Li2ZnCdAs2 (P-4m2) / PET-OMAD-S (machine-learned potential) / direction-averaged CLTE at 300 K 18.90 ppm/K / macroscopic Grüneisen parameter at 300 K 1.489 / heat capacity at 300 K under constant pressure 141.66 J/(mol K) / entropy (298.15 K) 194.94 J/(mol K)
hcp Ru (P63/mmc), at 3 GPa / GGA-PBEsol / entropy (298.15 K) 27.04 J/(mol K) [expt.: Ru (P63/mmc) at ambient pressure: standard entropy 6.82 cal/(mol K) (298 K, low-temperature calorimetry)]